{"formula": "Ti₂VAlC₂", "sg": "P3m1", "xc": "rMS-RPBEl", "remark": "doubtful: it includes the strain energy of another functional's geometry", "heat of formation [eV per atom]": -0.74}
{"formula": "Sc₄HfP₅", "sg": "Immm", "xc": "r²SCAN", "heat of formation [eV per atom]": -1.66}
{"formula": "BaLu₂Se₄", "sg": "Pnma", "xc": "r2SCAN+rVV10", "heat of formation [eV per atom]": -2.25}
{"formula": "Ba₂PSbO₆", "sg": "Fm3̄m", "xc": "HSE06", "remark": "doubtful: it includes the strain energy of another functional's geometry", "heat of formation [eV per atom]": -2.16}
{"formula": "TiMoRh₃Co₃", "sg": "P4̄m2", "xc": "r²SCAN", "heat of formation [eV per atom]": -0.18}
{"formula": "LaPtAuGa₂", "sg": "P4/nmm", "xc": "MS-PBEl", "heat of formation [eV per atom]": -0.95}
{"formula": "Ca₈Ga₂Al", "sg": "Immm", "xc": "r²SCAN", "heat of formation [eV per atom]": -0.22}
{"formula": "Al₂HfS₅", "sg": "I4₁/amd", "xc": "r2SCAN+rVV10", "heat of formation [eV per atom]": -1.44}